Computed values

compound; space group; theory; result; observed
molybdenum dichloride; I4/mmm; r2SCAN+U+rVV10; "crystallographic density D_x 3.69 g/cc; decomposition energy ΔE_d (compound minus competing phases) 244 meV/atom"; MoCl2 (Cmce): density 3.71 g/cm³ (298 K)
Pt3VO8; P-3m1; DFT-r2SCAN; "crystallographic density D_x 8.76 g/cc; decomposition energy ΔE_d (compound minus competing phases) 171 meV/atom; cohesive energy E_c 4.69 eV atom⁻¹; density of states at the Fermi level 0.08 per eV per atom"; -
CePdF6; Fm-3m; DFT-r2SCAN; "crystallographic density D_x 3.74 g/cc; decomposition energy ΔE_d (compound minus competing phases) 51 meV/atom; cohesive energy E_c 4.63 eV atom⁻¹"; -
D023 MgAg3; I4/mmm; DFT-r2SCAN; "crystallographic density D_x 8.29 g/cc; decomposition energy ΔE_d (compound minus competing phases) -8 meV/atom; cohesive energy E_c 2.71 eV atom⁻¹; density of states at the Fermi level 0.24 per eV per atom"; -
Y2MgHfSb2; P-4m2; DFT-r2SCAN; "crystallographic density D_x 6.92 g/cc; decomposition energy ΔE_d (compound minus competing phases) 155 meV/atom; cohesive energy E_c 4.35 eV atom⁻¹; density of states at the Fermi level 0.53 per eV per atom"; -
K3Cu3As2; R-3m; DFT-r2SCAN; "crystallographic density D_x 3.89 g/cc; decomposition energy ΔE_d (compound minus competing phases) -18 meV/atom; cohesive energy E_c 2.89 eV atom⁻¹"; -
InGaS2; R3m; r2SCAN+rVV10; "crystallographic density D_x 4.33 g/cc; decomposition energy ΔE_d (compound minus competing phases) 44 meV/atom; cohesive energy E_c 3.65 eV atom⁻¹"; -
WRuN; P4/nmm; DFT-PBEsol; "crystallographic density D_x 14.55 g/cc; mean nearest-neighbour distance 2.296 Å; a-axis lattice constant 2.805 Å; cell parameter along the c axis 8.671 Å; mean bond length between the W site and its 5 nearest neighbours 2.134 Å"; -
ferrous orthotitanate; Imma; DFT-r2SCAN; "crystallographic density D_x 4.89 g/cc; cohesive energy E_c 5.77 eV atom⁻¹"; Fe2TiO4 (ulvospinel, inverse spinel, Fd-3m): density 4.8 g/cm³ (approximate)
Eu2ScTaN4; P2/m; DFT-r2SCAN; "crystallographic density D_x 9.26 g/cc; cohesive energy E_c 6.02 eV atom⁻¹; density of states at the Fermi level 0.54 per eV per atom"; -
TiBe2Ga; Fm-3m; DFT-r2SCAN; "crystallographic density D_x 4.77 g/cc; decomposition energy ΔE_d (compound minus competing phases) 374 meV/atom; cohesive energy E_c 3.76 eV atom⁻¹; density of states at the Fermi level 0.34 per eV per atom"; -
Na4BaO3; P3m1; DFT-PBEsol; crystallographic density D_x 3.68 g/cc; -
HfNi2OsB2; P6222; DFT-r2SCAN; "crystallographic density D_x 12.95 g/cc; decomposition energy ΔE_d (compound minus competing phases) 7 meV/atom; cohesive energy E_c 6.61 eV atom⁻¹; density of states at the Fermi level 0.26 per eV per atom"; -
NbMoN; P3m1; DFT-PBEsol; "crystallographic density D_x 8.808 g/cc; mean nearest-neighbour distance 2.111 Å; a-axis lattice constant 3.082 Å; cell parameter along the c axis 4.649 Å; mean bond length between the Nb site and its 3 nearest neighbours 2.142 Å"; -
Zn(BrO3)2; P3; r2SCAN+rVV10; "crystallographic density D_x 4.34 g/cc; decomposition energy ΔE_d (compound minus competing phases) 183 meV/atom; cohesive energy E_c 2.64 eV atom⁻¹"; -
CeIr2B2; Fddd; DFT-r2SCAN; "crystallographic density D_x 12.05 g/cc; decomposition energy ΔE_d (compound minus competing phases) -35 meV/atom; cohesive energy E_c 6.95 eV atom⁻¹; density of states at the Fermi level 0.53 per eV per atom"; -
TiVMn; P4mm; DFT-r2SCAN; "crystallographic density D_x 5.79 g/cc; decomposition energy ΔE_d (compound minus competing phases) 55 meV/atom; cohesive energy E_c 4.29 eV atom⁻¹; density of states at the Fermi level 0.88 per eV per atom"; -
LiSn; Pm-3m; DFT-r2SCAN; "crystallographic density D_x 5.20 g/cc; cohesive energy E_c 2.72 eV atom⁻¹; density of states at the Fermi level 0.30 per eV per atom"; -
orthorhombic silver aluminium oxide; -; DFT-r2SCAN; "crystallographic density D_x 5.44 g/cc; decomposition energy ΔE_d (compound minus competing phases) 83 meV/atom; cohesive energy E_c 5.14 eV atom⁻¹"; -
Fe2V4O13; P4/m; r2SCAN+U; crystallographic density D_x 2.12 g/cc; Fe2V4O13 (phase not stated): density 3.12 g/cm³ (crystalline phase)
ZnAsS3; C2/m; vdW-DF3-opt2; "crystallographic density D_x 3.79 g/cc; decomposition energy ΔE_d (compound minus competing phases) 177 meV/atom"; -
Mn3Ir8Al5; Pm-3m; DFT-r2SCAN; "crystallographic density D_x 13.97 g/cc; decomposition energy ΔE_d (compound minus competing phases) 10 meV/atom; cohesive energy E_c 6.12 eV atom⁻¹; density of states at the Fermi level 0.33 per eV per atom"; -
InGaCl4; Pnna; r2SCAN+rVV10; "crystallographic density D_x 3.18 g/cc; decomposition energy ΔE_d (compound minus competing phases) -16 meV/atom; cohesive energy E_c 3.13 eV atom⁻¹"; -
LiNi2F5; I4_1/amd; DFT-r2SCAN; "crystallographic density D_x 3.66 g/cc; decomposition energy ΔE_d (compound minus competing phases) 95 meV/atom; cohesive energy E_c 4.30 eV atom⁻¹"; -